| formula | symmetry | functional | remark | result |
|---|---|---|---|---|
| cubic Na6VF8 | Fm-3m, no. 225 | r²SCAN+U | - | E_above_hull 6 meV per atom; calculated density 2.91 g/cc |
| CsSrNbS4 | P21/m | r²SCAN+rVV10 | - | E_above_hull 0.0 meV per atom; cohesive energy Ec 4.78 eV atom⁻¹; calculated density 3.39 g/cc |
| K3NdAc2Se6 | C2/m | r²SCAN+rVV10 | 4f levels left out | E_above_hull 7 meV per atom; calculated density 5.02 g/cc; formation energy with SOC -2.057 eV atom⁻¹ |
| trigonal NaBaNpCl6 | P-31c, no. 163 | r²SCAN+rVV10 | - | E_above_hull 93 meV per atom; cohesive energy Ec 4.31 eV atom⁻¹; calculated density 3.57 g/cc; formation energy with SOC -2.493 eV atom⁻¹ |